Computed values

Q: What does OFR2 give for CdZn3S4 (space group R3m)?
A: The cell volume (hexagonal axes) is 494.0 Å³ and the number of atoms in the cell is 24.

Task: estimate the vdW-DF-cx result for cubic SrTiO<sub>3</sub> (space group Pm-3m, No. 221).
Answer: cell volume 59.71 Å³, number of formula units Z 1 and volume per atom 11.94 Å³